{"formula": "Ta6W5Al", "sg": "No. 71", "xc": "DFT-r2SCAN", "volume [Å³/atom]": 17}
{"formula": "Rb3CaV2O8", "sg": "C2/m", "xc": "DFT-r2SCAN", "formation energy [eV/atom]": -2.5}
{"formula": "Cs4Li3TaAs4", "sg": "No. 121", "xc": "optB86b-vdW", "magnetic moment [μB/atom]": 0.0}
{"formula": "CoPtCu", "sg": "No. 129", "xc": "DFT-r2SCAN", "magnetic moment [μB/atom]": 0.7}
{"formula": "Rb2KGaCl6", "sg": "P-3m1", "xc": "DFT-HSE06", "computed least direct gap [eV]": 4.77, "computed band gap with spin-orbit coupling [eV]": 4.77}
{"formula": "BeCd2ZnS4", "sg": "No. 160", "case": "ε = +2.4% along [11-20], all other strain components zero", "xc": "DFT-HSE06", "computed band gap [eV]": 2.6}
{"formula": "Rb2CdU3S8", "sg": "R3m", "xc": "r2SCAN+rVV10", "magnetisation [T]": 0.16}
{"formula": "BaPd4SnP2", "sg": "No. 123", "xc": "DFT-r2SCAN", "volume [Å³/atom]": 20}